Calculated properties

1. PbFCl-type strontium fluoroiodide: rev-vdW-DF2 density 4.87 g/cm3, E_compound − E_competing phases -52 meV per atom
2. LaAcBr4F2 in P-6m2: r²SCAN+rVV10 density 5.41 g/cm3, E_compound − E_competing phases 21 meV per atom, cohesive energy per atom 5.06 eV per atom
3. InAl4P5 in R3m: r2SCAN formation energy per atom -0.65 eV per atom
4. Hg in 400 nm of Ga19In17N36, doped to 1e17 cm⁻³: VASP (HSE06 on PBE+U geometries) trap energy ET − EV 0.7583 eV, Voc 1.36 V
5. In2Al2P3As in P3m1: HSE06 calculated bandgap energy 2.17 eV
6. LaYO3 in P3m1, at 1.5 GPa: WC effective mass of electrons 1.00 m₀
7. layered lithium iron(III) oxide: r²SCAN+U density 4.30 g/cm3, E_compound − E_competing phases 27 meV per atom [experiment: LiFeO2 (cubic, Fm-3m): density = 4.368 g/cm³ (single crystal)]
8. TiReOsSb in P4/nmm: r²SCAN+rVV10 V/N 15.6 Å³/atom